Compound  Space group  Case  Functional  Remark  Result
CaAgAuAl2  Imm2, no. 44  -  r2SCAN  -  N(EF) 0.45 per eV per atom
HgInAsSe  R3m, no. 160  -  r2SCAN+rVV10  -  square root of the c-axis mean-square displacement (MSD) of Se at 298 K 0.123 Å; 298 K rms displacement ⟨u_⊥c²⟩^(1/2) of selenium atoms 0.151 Å
SrCa2PdPt8  R-3m, no. 166  -  r2SCAN  -  L* value 83; a* value -2; yellowness (b*) 7; C* 7
Li2SnV2O6  Pnma  -  r2SCAN+U  -  calculated density 4.92 g/cm3; signed distance to the hull of all other phases (positive above) 27 meV per atom
Li2La2Ti3O10  I4/mmm, no. 139  -  r2SCAN  -  rigidity modulus 79.7 GPa; Young's modulus (Y) 199 GPa; ν 0.25; calculated density 5.06 g/cm3; B 117 GPa; elastic anisotropy (universal index) 1.2
CuPtRhS4  Imma, no. 74  -  r2SCAN  -  S 3p electron count per atom (filled states) 4.5; occupied S 3p band center relative to the valence band maximum -4.00 eV
Mo2RhB2  Immm  -  r2SCAN  -  rigidity modulus 168 GPa; Young's modulus (Y) 427 GPa; ν 0.27; calculated density 9.46 g/cm3; B 310 GPa; elastic anisotropy (universal index) 0.46
P63/mmc Cr2AlC(10-10) on I41/amd ScPO4(100)  -  -  r2SCAN+rVV10  this method failed a lab check: work of separation  separation work 0.51 J m-2
GeSe2  I-42d, no. 122  scandium atom occupying a germanium lattice site, on 1 of 10 sublattice sites  r2SCAN  -  total spin moment per cell 0.925 μB; maximum spin magnetic moment on a single atom 0.063 μB
C6H12N5NaO5  P-1  -  r2SCAN+rVV10  -  heat of formation -0.48 eV/atom
beta-K2SO4-type Ba2SiO4  -  potassium atom occupying a barium lattice site, 4c position, (x, y, z) = (0.34, 0.25, 0.92), growth chemical potentials minimizing the defect's E_form  r2SCAN with HSE06 band edges  further charges may be stable  defect formation energy ΔHD,q (q = +1, EF = EV) 1.46 eV; defect formation energy ΔHD,q (q = 0, EF = EV) 0.98 eV; defect formation energy ΔHD,q (q = -1, EF = EV) 2.10 eV
ZrRh5In2  I4/mmm  -  r2SCAN  -  free-carrier plasma energy without interband screening 2.80 eV; smallest eigenvalue of the unscreened plasma frequency tensor 2.06 eV; lowest plasmon excitation energy 11.64 eV; −ε′/ε″ (633 nm) 0.15; αs (opaque sample) 37 %; VLT (10 nm film) 17 %